formula, space group, case, method, remark, electron effective mass [m0]
monoclinic (NH₄)₂Mg(SO₄)₂·6H₂O, #14, -, r²SCAN+rVV10, -, 0.54
tetragonal AlGaBeSe₄, #82, -, DFT-r2SCAN, -, 0.48
tetragonal Sn₂PbSrO₆, #121, +1.5% biaxial strain in the (100) plane, DFT-r2SCAN, -, 0.40
Fe2As2O7·2H2O, P21/c, -, r²SCAN+U, -, 0.47
gamma-nitrogen, -, -, r²SCAN+rVV10, -, 1.30
rhombohedral ordered Mg₀.₅Cd₀.₅Se₀.₅Te₀.₅, #160, -, DFT-PBEsol, -, 0.12
monoclinic Ga₂SSe₂, #9, -, DFT-PBEsol, -, 0.17
Np2Zr2O5Se2, I4/mmm, -, DFT-r2SCAN, -, 0.87
monoclinic TbNaP₄O₁₂, #14, -, DFT-r2SCAN, -, 0.56
orthorhombic KBe₂B₃O₇, #31, -, DFT-r2SCAN, -, 0.66
MgPtTeO6, P42nm, -, DFT-r2SCAN, -, 0.59
monoclinic ordered In₀.₁Ga₀.₁Al₀.₈As₀.₄P₀.₆, #6, -, GLLB-SC, doubtful, 0.34
orthorhombic ThSO₆H₂, #62, -, DFT-r2SCAN, -, 36.00
SrTaBiO6, P312, -, DFT-HSE06, -, 0.51
rhombohedral TaBiSrBaO₆, #146, -, DFT-PBEsol, -, 0.61
monoclinic DyTb₂Tl₃Se₆, #12, -, r²SCAN+rVV10, -, 0.71